Simulation summary

At the LDA level, ZrCl [R-3m] shows a total magnetic moment of 0.00 μB per formula unit. According to r2SCAN, intermetallic YScPd [No. 62] has a total magnetic moment per formula unit of 0.00 μB. At the r2SCAN level, intermetallic Hf2Ni2Pd [No. 139] shows a net magnetic moment of 0.00 μB/formula unit. According to r2SCAN+U, MnGa(BO3)2 [No. 2] has a net magnetisation per formula unit of 0.00 Bohr magnetons. According to r2SCAN, the barium silver nickel oxide Ba2AgNiO4 [No. 65] has a total magnetic moment of 0.00 μB per formula unit. At the LDA level, Sc2Co2MnFeGe4 [No. 21] (remark: not the ground state) shows a total spin moment of 1.58 μB/formula unit. According to r2SCAN, A15 Ta3Sn has a total magnetic moment per formula unit of 0.00 μB. At the r2SCAN+rVV10 level, the rubidium copper indium iodide Rb2CuInI6 [No. 1] shows a total magnetic moment of 0.00 μB per formula unit. At the r2SCAN+rVV10 level, the magnesium tungsten phosphide MgWP2 [No. 187] shows a net moment per formula unit of 0.00 μB. According to HSE06, intermetallic FeCo5 [No. 164] has a net magnetisation of 12.99 μB per formula unit. According to r2SCAN+U, the zinc manganese tin oxide ZnMnSn2O6 [No. 146] has a net magnetisation per formula unit of 0.00 Bohr magnetons. At the r2SCAN level, intermetallic TaCo [No. 166] shows a net moment per formula unit of 0.2 μB. At the r2SCAN+rVV10 level, CdSnAsP [No. 24] shows a net magnetisation of 0.00 μB per formula unit. At the r2SCAN+rVV10 level, Cu6Ge4Si6P12S [I-43m] shows a magnetic moment per formula unit of 0.00 μB. At the r2SCAN level, Ti4MnBi2 [I4/mcm] shows a net magnetisation of 0.97 μB per formula unit. According to r2SCAN, the zinc arsenide Zn3As2 [No. 15] has a magnetic moment per formula unit of 0.00 μB. According to r2SCAN, intermetallic Hf4ZrNi15 [No. 123] has a total magnetic moment per formula unit of 0.00 μB. According to r2SCAN, intermetallic PtPb4 [No. 125] has a net magnetic moment of 0.00 μB per formula unit. At the r2SCAN level, the yttrium hafnium nitride Y5HfN4 [No. 12] shows a magnetic moment per formula unit of 0.00 μB. According to r2SCAN, intermetallic ThRuGa [No. 189] has a net moment per formula unit of 0.00 μB. At the HSE12s level, the cerium iridium silicide CeIrSi3 [No. 107] (remark: doubtful; other calculations of this phase find no net moment) shows a total magnetic moment of 0.98 μB per formula unit. According to r2SCAN, the thallium copper manganese selenide TlCuMnSe2 [No. 119] has a magnetic moment per formula unit of 0.00 μB. At the LDA level, intermetallic PdNi2 [No. 164] shows a net moment of 1.56 μB/formula unit. According to r2SCAN, the calcium zinc oxide CaZnO2 [No. 62] has a total spin moment of 0.00 μB per formula unit. According to optB86b-vdW, Co4GePt [No. 187] (remark: another spin order may be lower) has a total spin moment of 5.56 μB/formula unit. At the r2SCAN level, TlTeF5 [No. 1] shows a magnetic moment of 0.00 μB/formula unit. According to PBE, the yttrium vanadium cobalt silicide YVCo3Si [No. 191] has a magnetic moment of 0.00 μB per formula unit. At the r2SCAN level, the copper vanadium telluride Cu3VTe4 [No. 42] shows a magnetic moment of 0.00 μB per formula unit. According to r2SCAN, the hafnium nickel hydride HfNiH3 [No. 62] has a total spin moment per formula unit of 0.00 μB. At the r2SCAN level, NbVTe2Cl6O2F8 [No. 6] shows a magnetic moment of 0.00 μB/formula unit. At the r2SCAN level, the calcium iron oxide CaFe2O6 [No. 162] shows a total magnetic moment of 0.00 μB/formula unit. At the LDA+U level, MnNBr [P-6m2] (remark: not the ground state) shows a total magnetic moment of 4.00 μB per formula unit.